Computed values

compound  theory  interfacial energy σ [J/m2]
Pt₃Ga/N-terminated diamond(100) stack  r²SCAN  3.98
MoAl5 on AlGaN2(000-1)  r²SCAN  -2.10